First-principles data

crystal	space group	case	method	remark	result
Na2HoWO8P	Ibca	-	r2SCAN meta-GGA	-	me* along a 1.9 mₑ; electron mass parallel to the b-axis 5.7 mₑ; electron effective mass along [001] 12 mₑ
MnN2H6Cl2	C2/m	-	r2SCAN+U+rVV10	-	number of 3d electrons per manganese atom in filled states 5.2; manganese 3d band centre (filled states only, valence band top at zero) -2.88 eV; number of 2p electrons per nitrogen atom in filled states 4.4; nitrogen 2p band centre (filled states only, valence band top at zero) -5.98 eV; number of 1s electrons per hydrogen atom in filled states 0.4; hydrogen 1s band centre (filled states only, valence band top at zero) -7.28 eV
Ruddlesden-Popper bilayer calcium ruthenate	-	temperature: 600 K	r2SCAN meta-GGA	-	lattice thermal conductivity (κl) along [100] 3.0 W/(m K); lattice thermal conductivity along the b axis 3.0 W/(m K); c-axis lattice thermal conductivity 3.4 W/(m K)
VTe2	P-3m1	-	rVV10	without LO-TO splitting	top zone-centre optical mode 248 1/cm